According to r2SCAN+rVV10, Sc2CBr2 (R-3m) has a volume of the unit cell (hexagonal axes, Z = 3) of 298.1 Å³.
At the r2SCAN+rVV10 level, HoInCl6 (F222) shows a volume of the unit cell (Z = 8) of 1798 Å³ and a volume per atom of 28.10 Å³.
According to MACE-MPA-0 (machine-learned potential), ZrPtGe2 (P4/nmm, no. 129) has a volume of the unit cell (Z = 2) of 141.2 Å³.
At the MACE-MPA-0 (machine-learned potential) level, CsTaCl3 (P63/mmc, no. 194) shows a volume of the unit cell of 278.2 Å³ and a number of atoms in the cell of 10.
According to AM05, TlAuI2 (C2/m, no. 12) (remark: doubtful: it relaxed to a cell whose proportions differ from the given one's by over 8%) has a volume of the unit cell of 339.1 Å³ and a number of atoms in the cell of 8.
According to BEEF-vdW, ScHfSnN (P-6m2, no. 187) has a volume of the unit cell of 135.6 Å³, a number of atoms in the cell of 8 and a volume per atom of 16.95 Å³.
According to r²SCAN, Nb2CN (P4/mmm, no. 123) has a volume of the unit cell (4 atoms) of 43.92 Å³ and a volume per atom of 10.98 Å³.
At the GGA-PBEsol level, Cr5Mn (Cmmm, no. 65) shows a volume of the unit cell of 131.8 Å³ and a number of formula units Z of 2.